Simulation summary

Pt6MgY (space group P4/mmm)
functional: r2SCAN
field gradient Vzz (Y): -0.39 ×10²¹ V/m²
field gradient's asymmetry (Y): 0.00
field gradient Vzz (Mg): -0.17 ×10²¹ V/m²
field gradient's asymmetry (Mg): 0.00
quadrupole coupling size (Mg): 0.838 MHz
highest NQR line (Mg): 0.251 MHz